Compound, Symmetry, Theory, Energy above the convex hull [meV per atom], Cohesion energy [eV/atom], DOS at EF [per eV per atom], γ_band [mJ/(mol K²)], ρ [g/cc]
RhPd3, "Pm-3m, no. 221", r2SCAN, 83, 4.35, 1.34, 12.60, 11.87